Simulation summary

We ran r2SCAN meta-GGA on D019 Ti3In (space group P63/mmc) (at 600 K) (remark: metallic, and in good metals electrons carry most of the heat; by r2SCAN, their part is 10 W/(m K) at 300 K; the lattice part leaves out scattering by electrons, so may be too high) and found that its lattice thermal conductivity (κ_l) along [100] is 3.8 W m⁻¹ K⁻¹, its phonon thermal conductivity along b is 3.8 W m⁻¹ K⁻¹ and its c-axis lattice thermal conductivity is 6.0 W m⁻¹ K⁻¹.